compound, space group, case, method, remark, result
YHfCu4, P4/mmm, -, DFT (PBEsol), -, lowest Γ-point phonon frequency excluding acoustic modes (imaginary reported as negative) 77.79 cm⁻¹; basal-plane ρ_e-ph at 300 K 19.41 micro-ohm cm; c-axis resistivity due to electron-phonon scattering at 300 K 76.07 micro-ohm cm; electron-phonon coupling constant λ 0.316; electron MFP at 300 K 7.395 nm
Ca2SnGeSe4, P2/m, -, DFT-LDA, -, lowest Γ-point phonon frequency excluding acoustic modes (imaginary reported as negative) 41.90 cm⁻¹
Al3P2As, Imm2, -, GFN1-xTB (tight binding), -, lowest Γ-point phonon frequency excluding acoustic modes (imaginary reported as negative) 88.17 cm⁻¹
Nb3Pb, Cmcm, -, hybrid DFT (HSE06), -, lowest Γ-point phonon frequency excluding acoustic modes (imaginary reported as negative) -137.5 cm⁻¹
Pt3O8, R-3, -, SevenNet-0 (machine-learned potential), -, lowest Γ-point phonon frequency excluding acoustic modes (imaginary reported as negative) 64.95 cm⁻¹
Nb5Fe4Au, P4/mmm, -, DFT (r2SCAN), doubtful, lowest Γ-point phonon frequency excluding acoustic modes (imaginary reported as negative) 45.77 cm⁻¹
Ba2P, Pnnm, -, DFT (PBEsol), -, lowest Γ-point phonon frequency excluding acoustic modes (imaginary reported as negative) 14.34 cm⁻¹
Hg3Zn4Se7, I-4m2, -, Stillinger-Weber (force field), -, lowest Γ-point phonon frequency excluding acoustic modes (imaginary reported as negative) 29.10 cm⁻¹
GaAl3As3Sb, Cm, -, PET-OMat-S (machine-learned potential), -, lowest Γ-point phonon frequency excluding acoustic modes (imaginary reported as negative) 55.29 cm⁻¹
TiPtNi2, P4/mmm, -, PET-OMat-S (machine-learned potential), -, lowest Γ-point phonon frequency excluding acoustic modes (imaginary reported as negative) 149.9 cm⁻¹
SrAg5, F-43m, at 2 GPa, DFT (r2SCAN), -, lowest Γ-point phonon frequency excluding acoustic modes (imaginary reported as negative) 54.67 cm⁻¹
RbMgBi, P4/nmm, "-2.25% biaxial strain in the (110) plane, other dimensions held", B1WC, -, lowest Γ-point phonon frequency excluding acoustic modes (imaginary reported as negative) 52.94 cm⁻¹